Computed values

[PET-MAD-S 1.6 (machine-learned potential)] α-Sn (Fd-3m): unit-cell volume (8 atoms) = 285.1 Å³
[PBEsol] CsCl-type InLa (Pm-3m): cell volume V = 59.08 Å³, number of atoms in the cell = 2
[r²SCAN] trigonal ordered Mg0.25Cd0.75Te (P3m1): unit cell volume (8 atoms) = 279.4 Å³
[HSE06] Pb2SnSiP4 (I-4): volume of the unit cell = 397.2 Å³, number of formula units Z = 2